{"compound": "CuC4N10H10Cl2", "space_group": "P-1", "method": "r2SCAN+rVV10", "elastic constant C45 [GPa]": 0.5, "elastic constant C46 [GPa]": 2.7, "elastic constant C56 [GPa]": -2.0}
{"compound": "SrLaVO4", "space_group": "I4mm", "method": "r2SCAN+U", "elastic constant C11 [GPa]": 296, "elastic constant C12 [GPa]": 73.2, "elastic constant C13 [GPa]": 89.6, "elastic constant C33 [GPa]": 284, "elastic constant C44 [GPa]": 70.4, "elastic constant C66 [GPa]": 79.4}
{"compound": "Ba2PtIrN2", "space_group": "Pmmm", "method": "DFT (r2SCAN)", "elastic constant C44 [GPa]": 34.2, "elastic constant C55 [GPa]": 30.3, "elastic constant C66 [GPa]": 24.0}
{"compound": "MgAlON", "space_group": "Pca21", "method": "DFT (r2SCAN)", "elastic constant C11 [GPa]": 294, "elastic constant C12 [GPa]": 110, "elastic constant C13 [GPa]": 101, "elastic constant C22 [GPa]": 276, "elastic constant C23 [GPa]": 96.2, "elastic constant C33 [GPa]": 267}
{"compound": "ZrRuTe", "space_group": "F-43m", "method": "DFT (r2SCAN)", "elastic constant C11 [GPa]": 247, "elastic constant C12 [GPa]": 103, "elastic constant C44 [GPa]": 63.5}
{"compound": "olivine-type NaErGeO4", "method": "DFT (r2SCAN)", "elastic constant C44 [GPa]": 47.0, "elastic constant C55 [GPa]": 55.4, "elastic constant C66 [GPa]": 53.8}
{"compound": "Hf2NiPdCu2In2", "space_group": "P-4m2", "method": "DFT (r2SCAN)", "elastic constant C11 [GPa]": 238, "elastic constant C12 [GPa]": 74.3, "elastic constant C13 [GPa]": 132, "elastic constant C33 [GPa]": 180, "elastic constant C44 [GPa]": 83.8, "elastic constant C66 [GPa]": 27.6}
{"compound": "Y2Co5B4", "space_group": "Fmmm", "method": "DFT (r2SCAN)", "elastic constant C44 [GPa]": 118, "elastic constant C55 [GPa]": 137, "elastic constant C66 [GPa]": 85.3}
{"compound": "LaInSn6", "space_group": "P4/mmm", "method": "DFT (r2SCAN)", "elastic constant C11 [GPa]": 62.6, "elastic constant C12 [GPa]": 55.3, "elastic constant C13 [GPa]": 43.4, "elastic constant C33 [GPa]": 75.9, "elastic constant C44 [GPa]": 18.7, "elastic constant C66 [GPa]": 26.0}
{"compound": "C7H5CuN6S", "space_group": "P21/c", "method": "r2SCAN+rVV10", "elastic constant C11 [GPa]": 51.8, "elastic constant C12 [GPa]": 28.1, "elastic constant C13 [GPa]": 20.3, "elastic constant C22 [GPa]": 51.4, "elastic constant C23 [GPa]": 20.0, "elastic constant C33 [GPa]": 18.7}
{"compound": "TmBi2O4Br", "space_group": "P4/mmm", "method": "DFT (r2SCAN)", "elastic constant C11 [GPa]": 179, "elastic constant C12 [GPa]": 96.9, "elastic constant C13 [GPa]": 33.5, "elastic constant C33 [GPa]": 86.5, "elastic constant C44 [GPa]": 28.6, "elastic constant C66 [GPa]": 93.7}
{"compound": "AgNiGaF6", "space_group": "P-31c", "method": "r2SCAN+U", "elastic constant C11 [GPa]": 120, "elastic constant C12 [GPa]": 69.0, "elastic constant C13 [GPa]": 43.4, "elastic constant C33 [GPa]": 53.3, "elastic constant C44 [GPa]": 15.5, "elastic constant C15 [GPa]": 5.9}
{"compound": "MgAgAs-type ScAuSn", "method": "DFT (r2SCAN)", "elastic constant C11 [GPa]": 151, "elastic constant C12 [GPa]": 75.5, "elastic constant C44 [GPa]": 62.5}
{"compound": "Ca2AlRhO5", "space_group": "Cmc21", "method": "DFT (r2SCAN)", "elastic constant C44 [GPa]": 62.7, "elastic constant C55 [GPa]": 51.4, "elastic constant C66 [GPa]": 70.2}
{"compound": "CaPd4In2Al", "space_group": "R-3m", "method": "DFT (r2SCAN)", "elastic constant C11 [GPa]": 180, "elastic constant C12 [GPa]": 93.9, "elastic constant C13 [GPa]": 57.0, "elastic constant C33 [GPa]": 56.2, "elastic constant C44 [GPa]": 28.9, "elastic constant C14 [GPa]": -6.6}
{"compound": "SrLaTa2O3N3", "space_group": "P1", "method": "DFT (r2SCAN)", "elastic constant C45 [GPa]": 2.9, "elastic constant C46 [GPa]": -3.3, "elastic constant C56 [GPa]": -2.5}